Calculated properties

- C$_8$H$_9$BrN$_2$O (space group No. 4): r²SCAN+rVV10 b-axis hole effective mass 1.3 m_0, hole effective mass at 3° from the a axis 25 m_0
- LaCaNS (space group No. 160): r²SCAN shifted to the HSE06 gap n$_∞$ 2.41, ε$_{inf}$ 5.83, refractive index at 589 nm 2.57, Δn(λ → ∞) 0.071, birefringence at a wavelength of 589 nm 0.090, Abbe's number 11
- Zn$_4$Pt$_5$Rh$_3$ (space group No. 123): r2SCAN calculated E$_g$ 0.00 eV
- AlDyO$_3$ perovskite: r²SCAN+rVV10 shear modulus μ 129 GPa, elastic modulus (E) 323 GPa
- Ir$_{13}$Fe$_3$ (space group No. 38): PBEsol+DMFT at 600 K with a fixed double counting, paramagnetic DMFT-calculated electronic gap of the paramagnet 0.0 eV, m*/m$_{DFT}$ from DMFT 2.08, DMFT-calculated electronic heat capacity coefficient per f.u. 90.3 mJ/(mol K²), highest DMFT-calculated instantaneous local moment along the quantization axis 2.43 μ_B, long-lived local magnetic moment (DMFT) 1.75 μ_B
- AlCa$_3$P$_3$ (space group No. 64), T/K = 300: r2SCAN lattice thermal conductivity along the a axis 2.7 W m-1 K-1, lattice thermal conductivity along the b axis 2.7 W m-1 K-1, κ$_L$ along c 3.4 W m-1 K-1
- CsPuF5 (space group C2/c): HSE06 calculated E$_g$ 3.75 eV
- CrNbS5 (space group P21/m): r²SCAN+rVV10 net spin moment 0.38 μB per atom
- In$_5$Ti$_2$Zr (space group No. 139), neutral vacancy on the Ti sublattice, calculated in a cell of 32 atoms: LDA mean density of states in a window of roughly ±0.4 eV centred on E$_F$ 0.600 states/eV per atom
- K3La2HoTe6 (space group C2/m): r²SCAN+rVV10 shifted to the HSE06 gap (remark: 4f levels left out) calculated energy difference ΔE (absorption onset minus band gap) 0.66 eV, direct absorption onset at α = 10 μm⁻¹ 2.90 eV, linear absorption coefficient (direct transitions, 589 nm) 0.00 per μm, ideal PCE at 0.5 μm absorber thickness (direct transitions only) 5.8 %
- SnGeO4 (space group I41md), interstitial O, in the growth that favours it most: r²SCAN with HSE06 band edges (remark: further charges may be stable) midgap formation energy 3.65 eV
- Al$_4$Co$_5$Si (space group No. 123): HSE06 net spin moment 0.25 μB per atom
- V$_{17}$ZrB$_{36}$ (space group No. 191): PBEsol shear modulus μ 251 GPa, elastic modulus (E) 587 GPa
- Sn$_3$In$_4$AgBa$_2$ (space group No. 115): r2SCAN zz component of the Ba electric-field-gradient tensor in its principal axis system -2.52 ×10²¹ V/m², barium electric field gradient (EFG) asymmetry parameter 0.18, Ba NQCC (absolute value) 14.4 MHz, highest nuclear quadrupole resonance frequency of barium 7.22 MHz, zz component of the Ag electric-field-gradient tensor in its principal axis system -5.37 ×10²¹ V/m², silver electric field gradient (EFG) asymmetry parameter 0.00
- layered perovskite Ti$_3$La$_2$K$_2$O$_{10}$, holes: HSE06 + SOC S (900 K, doping 1e+18 cm⁻³) 835 uV/K, S (900 K, doping 1e+19 cm⁻³) 637 uV/K, S (900 K, doping 1e+20 cm⁻³) 439 uV/K, S (900 K, doping 1e+21 cm⁻³) 240 uV/K
- C$_{16}$H$_{28}$N$_{10}$NiO$_{10}$ (space group No. 2): r²SCAN+rVV10 mean Bader basin volume V$_{Bader}$ of Ni 9.0 Å³, mean Bader basin volume V$_{Bader}$ of C 8.9 Å³, mean Bader basin volume V$_{Bader}$ of O 17.4 Å³, mean Bader basin volume V$_{Bader}$ of N 12.1 Å³, mean Bader basin volume V$_{Bader}$ of H 4.1 Å³